Calculated properties

Q: What does r2SCAN give for Au3Ba (Pmmm)?
A: The average net Bader charge per Ba atom is 1.42 e and the average net Bader charge per Au atom is -0.47 e.